## BaSrCu2Ga2 (P-3m1)
DFT (LDA) results
unit cell volume: 139.5 Å³
number of formula units Z: 1
volume per atom: 23.26 Å³

## Ba2AlTaO6 (Fm-3m)
DFT (LDA) results
cell volume: 486.0 Å³
number of formula units Z: 4

## Cu3Au2Sn (C2)
vdW-DF3-opt2 results
cell volume: 185.1 Å³
number of formula units Z: 2

## Pd2Ga2Cd (P-3m1)
DFT-r2SCAN results
unit cell volume (5 atoms): 87.93 Å³
volume per atom: 17.59 Å³

## As3SbSeTe5 (Cm)
DFT-PBE results
unit cell volume: 612.4 Å³
number of formula units Z: 2

## zinc-blende TaC
PET-MAD-S 1.6 (machine-learned potential) results
unit-cell volume (Z = 4): 111.8 Å³

## CaIn2Te4 (I422)
DFT-PBEsol results
cell volume (14 atoms): 455.6 Å³

## Ca6InSi2 (Immm)
DFT-r2SCAN results
unit cell volume (36 atoms): 1072 Å³

## Na4TeO5 (P-1)
DFT-r2SCAN results
cell volume (20 atoms): 242.6 Å³

## Rb2BaCd2S4 (C2/m)
PET-MAD-S 1.6 (machine-learned potential) results
unit-cell volume (18 atoms): 560.6 Å³
volume per atom: 31.15 Å³

## BaNi3Tl6 (Cmcm)
DFT-PBE results
volume of the conventional unit cell: 968.8 Å³
number of atoms in the cell: 40
volume per atom: 24.22 Å³

## InAlNSb (P3m1)
PET-OMAD-S (machine-learned potential) results
unit cell volume: 85.57 Å³
number of formula units Z: 1
volume per atom: 21.39 Å³

## Zr3SiO8 (P2/m)
DFT-r2SCAN results
unit-cell volume: 139.3 Å³
number of formula units Z: 1

## HfZr3O8 (I-42m)
PET-MAD-S 1.6 (machine-learned potential) results
unit-cell volume: 270.1 Å³
number of formula units Z: 2
volume per atom: 11.26 Å³

## Cs2K2Cu3Ag (Pmm2)
BEEF-vdW results
unit cell volume (8 atoms): 326.5 Å³

## AgIn5 (P4/mmm)
DFT-r2SCAN results
cell volume V (6 atoms): 145.9 Å³
volume per atom: 24.32 Å³